{"compound": "PbCdUO6", "space_group": "P312", "system": "(21-30) surface", "method": "DFT-r2SCAN", "remark": "may be polar", "surface energy γ [J m-2]": 1.01}
{"compound": "NiRu3Ga4", "space_group": "Pmmm", "system": "(112) surface, spin-unpolarized", "method": "DFT-r2SCAN", "surface energy γ [J m-2]": 1.83}
{"compound": "Ca4FeN4", "space_group": "Ibca", "system": "(101) surface, outermost layer half a plane of N, subsurface CaN", "method": "DFT-r2SCAN", "surface energy γ [J m-2]": 1.28}
{"compound": "A15 Cr", "system": "(111) surface, 6.8 Å thick film", "method": "SevenNet-l3i5 (machine-learned potential)", "surface energy γ [J m-2]": 4.31, "expt.": "Cr (Im-3m): mean surface energy = 2.3 J/m² (at the melting point)"}
{"compound": "Y4Co3Ga16", "space_group": "P4/mmm", "system": "(203) surface, spin-unpolarized", "method": "DFT-r2SCAN", "surface energy γ [J m-2]": 1.37}
{"compound": "TlSe", "space_group": "Fm-3m", "system": "(210) surface", "method": "r2SCAN+rVV10", "surface energy γ [J m-2]": 0.43}
{"compound": "BeCdSi2P4", "space_group": "I-4", "system": "(103) surface", "method": "DFT-r2SCAN", "remark": "may be polar", "surface energy γ [J m-2]": 0.99}
{"compound": "Co2Be", "space_group": "I4/mcm", "system": "(110) surface", "method": "DFT-PBEsol", "surface energy γ [J m-2]": 3.07}
{"compound": "LiB13C2", "space_group": "Imma", "system": "(011) surface, outermost layer Li, subsurface 2 B", "method": "DFT-r2SCAN", "surface energy γ [J m-2]": 3.29}
{"compound": "Bi2MgTe4", "space_group": "C2/m", "system": "(001) surface", "method": "r2SCAN+rVV10", "surface energy γ [J m-2]": 0.24}
{"compound": "Mn2Ir", "space_group": "I4_1/amd", "system": "(001) surface", "method": "DFT-r2SCAN", "surface energy γ [J m-2]": 2.40}
{"compound": "FeB-type HfSi", "space_group": "Pnma", "system": "(001) surface", "method": "DFT-r2SCAN", "surface energy γ [J m-2]": 1.99}
{"compound": "Cs30CdGe32", "space_group": "P2", "system": "(001) surface", "method": "DFT-r2SCAN", "surface energy γ [J m-2]": 0.33}
{"compound": "YCuIn", "space_group": "P-62m", "system": "(0001) surface", "method": "DFT-r2SCAN", "surface energy γ [J m-2]": 1.34}
{"compound": "Cr2Se2S", "space_group": "C2/c", "system": "(001) surface", "method": "r2SCAN+rVV10", "surface energy γ [J m-2]": 0.87}
{"compound": "MoMn5C3", "space_group": "Cm", "system": "(11-1) surface", "method": "DFT-r2SCAN", "surface energy γ [J m-2]": 1.95}
{"compound": "Ti2MoSi", "space_group": "Ama2", "system": "(102) surface", "method": "DFT-r2SCAN", "surface energy γ [J m-2]": 2.19}
{"compound": "AlSiP3", "space_group": "Pnma", "system": "(001) surface", "method": "DFT-r2SCAN", "surface energy γ [J m-2]": 0.75}
{"compound": "ordered Rb0.5K0.5CdAs", "space_group": "P-3m1", "system": "(11-20) surface, 6.8 Å thick film", "method": "MACE-MPA-0 (machine-learned potential)", "surface energy γ [J m-2]": 0.41}
{"compound": "Zn4PS2Cl", "space_group": "I-42m", "system": "(211) surface", "method": "DFT-r2SCAN", "surface energy γ [J m-2]": 0.57}
{"compound": "beta-LiGaO2", "system": "(011) surface", "method": "r2SCAN+rVV10", "surface energy γ [J m-2]": 1.62}
{"compound": "Si2BP", "space_group": "Cc", "system": "(10-1) surface", "method": "r2SCAN+rVV10", "remark": "may be polar", "surface energy γ [J m-2]": 1.69}
{"compound": "WMoGe4", "space_group": "P4/mmm", "system": "(110) surface, 4.7 Å film", "method": "vdW-DF3-opt1", "remark": "doubtful: it includes the strain energy of another functional's geometry", "surface energy γ [J m-2]": 1.78}
{"compound": "Ag2MgGeTe4", "space_group": "I-4", "system": "(101) surface", "method": "r2SCAN+rVV10", "remark": "may be polar", "surface energy γ [J m-2]": 0.44}
{"compound": "Y2Al3Si2", "space_group": "C2/m", "system": "(100) surface, 5.0 Å thick film", "method": "DFT-PBEsol", "surface energy γ [J m-2]": 1.33}
{"compound": "PaRu3B", "space_group": "Pm-3m", "system": "(211) surface", "method": "DFT-r2SCAN", "surface energy γ [J m-2]": 2.72}
{"compound": "Mg15PtHf16N32", "space_group": "P-4m2", "system": "(100) surface", "method": "DFT-r2SCAN", "surface energy γ [J m-2]": 1.40}
{"compound": "Zr2Ti2N3", "space_group": "C2/m", "system": "(100) surface, ending in half a plane of N over Zr", "method": "DFT-r2SCAN", "surface energy γ [J m-2]": 2.77}
{"compound": "Cs2OTe2", "space_group": "Cc", "system": "(001) surface", "method": "r2SCAN+rVV10", "surface energy γ [J m-2]": 0.22}
{"compound": "ordered Hf0.5Ti1.5P", "space_group": "I4mm", "system": "(100) surface, 7.2 Å thick film", "method": "DFT-r2SCAN", "surface energy γ [J m-2]": 2.09}
{"compound": "Bi2SiO5", "space_group": "Cmc21", "system": "(310) surface", "method": "r2SCAN+rVV10", "surface energy γ [J m-2]": 0.88}
{"compound": "CaBiO2I", "space_group": "I4mm", "system": "(100) surface, 4.0 Å thick film", "method": "DFT-HSE06", "surface energy γ [J m-2]": 0.41}